Formula & Symmetry & Method & Remark & Magnetic moment per formula unit [μB] \\
\hline
cubic Pb$_{2}$ScTaO$_{6}$ & Fm$\bar{3}$m & r2SCAN & - & 0.00 \\
lanthanum platinum oxide La$_{2}$Pt$_{2}$O$_{7}$ & Fd$\bar{3}$m & r2SCAN & - & 0.00 \\
gadolinium osmium silicide GdOs$_{2}$Si$_{2}$ & I4/mmm & PBEsol & - & 7.05 \\
palladium boride Pd$_{2}$B & Pnnm & r2SCAN & - & 0.00 \\
ZrOsInGa4 & P4/mmm & r2SCAN & - & 0.00 \\
potassium gadolinium yttrium chloride KGdYCl$_{4}$ & P1 & r2SCAN & the magnetic order is undecided & 3.5 \\
CaCl$_{6}$Mn & #148 & SCAN & another spin order may be lower & 3.00 \\
strontium magnesium arsenide SrMg$_{5}$As$_{4}$ & P$\bar{3}$m1 & r2SCAN & - & 0.00 \\